Calculated properties

Sr3Cd2As2Se2 in R-3m, rhombohedral / r2SCAN+rVV10 / conventional cell volume (hexagonal axes, Z = 3) 746.8 Å³ / volume per atom 27.66 Å³
W2CoIr3 in R-3m, rhombohedral / GGA-PBEsol (remark: not the ground state) / conventional cell volume (hexagonal axes, 18 atoms) 257.5 Å³ / volume per atom 14.31 Å³
CuAl in P-6m2 / GGA-PBEsol / conventional cell volume (Z = 1) 26.56 Å³
PbTe in P6_3/mmc, hexagonal / WC / conventional cell volume (Z = 2) 165.9 Å³
ZrTiB4 in P6/mmm, hexagonal / GGA-PBE / conventional cell volume 56.46 Å³ / number of formula units Z 1
CdSnSeCl2 in Cmcm, orthorhombic / r2SCAN+rVV10 / conventional cell volume 516.6 Å³ / number of formula units Z 4
ordered Ba0.2Sr0.8O in R-3m, rhombohedral / HSEsol / conventional cell volume (hexagonal axes) 520.2 Å³ / number of atoms in the cell 30
CdZn3SeTe3 in Amm2, orthorhombic / Stillinger-Weber (force field) / conventional cell volume 450.4 Å³ / number of formula units Z 2
MoCoAl10 in R-3, rhombohedral / GGA-PBEsol / conventional cell volume (hexagonal axes, Z = 3) 534.9 Å³
HInSe2 in R3m, rhombohedral / MACE-MPA-0 (machine-learned potential) / conventional cell volume (hexagonal axes, 12 atoms) 302.6 Å³
MgBeSi2P4 in I-4, tetragonal / r²SCAN / conventional cell volume (16 atoms) 299.5 Å³ / volume per atom 18.72 Å³
BaSrZr2O6 in P4/mmm / GGA-PBE / conventional cell volume 148.0 Å³ / number of formula units Z 1
YTaCo2Sb2 in Pmn2_1, orthorhombic / r²SCAN / conventional cell volume (12 atoms) 228.0 Å³ / volume per atom 19.00 Å³
FeSnRuO6 in P4_2nm, tetragonal / r2SCAN+U / conventional cell volume (Z = 2) 199.6 Å³
ordered Mg1.5Zn0.5In in P4/mmm, tetragonal / r2SCAN+SOC / conventional cell volume 125.8 Å³ / number of atoms in the cell 6
Tl4Nd3DyS8 in R-3m, rhombohedral / r2SCAN+rVV10 / conventional cell volume (hexagonal axes) 1302 Å³ / number of atoms in the cell 48
BaPb3 in R-3m, rhombohedral / PET-MAD-S 1.6 (machine-learned potential) / conventional cell volume (hexagonal axes, Z = 9) 1235 Å³ / volume per atom 34.31 Å³
TiSi5Mo2Ru4 in I4/mmm, tetragonal / HISS / conventional cell volume 307.2 Å³ / number of formula units Z 2
CrHf7Zr8O32 in I-42m, tetragonal / PBE0 / conventional cell volume 1052 Å³ / number of atoms in the cell 96
La2Cu2O5 in Pbam, orthorhombic / GGA-PBEsol / conventional cell volume (18 atoms) 216.9 Å³
YGaO2Te in P4mm, tetragonal / TM / conventional cell volume 90.41 Å³ / number of atoms in the cell 5
Yb4Rh7As6 in Im-3m / r²SCAN / conventional cell volume (34 atoms) 576.6 Å³
Ba3Ru2O9 in R-3c / r²SCAN / conventional cell volume (hexagonal axes) 1206 Å³ / number of atoms in the cell 84
Mg3SnSe2Te2 in Pmmm / PET-MAD-S 1.6 (machine-learned potential) / conventional cell volume 201.7 Å³ / number of atoms in the cell 8